Calculated properties

Calculations on Co2Pt in Pnma, #62 with PBEsol yield a unit cell volume (12 atoms) of 145.8 Å³ and a volume per atom of 12.15 Å³.
With r²SCAN, we obtain for CsMoO6Ta in Imma, #74 a unit cell volume of 559.8 Å³ and a number of atoms in the cell of 36.
With SevenNet-l3i5 (machine-learned potential), we obtain for ordered Zr0.25Ti0.75O2 in Cmmm, #65 a unit cell volume of 272.3 Å³ and a number of atoms in the cell of 24.
With r²SCAN, we obtain for B4MnNa in Pbam, #55 a unit cell volume of 223.2 Å³, a number of formula units Z of 4 and a volume per atom of 9.300 Å³.